DFT results

r2SCAN+U run on Cs2MnF5 [P4/mmm] finished: cell volume V (8 atoms) = 173.8 Å³
r²SCAN run on Li2CdBr4 [P-42m] finished: cell volume V = 203.7 Å³, number of formula units Z = 1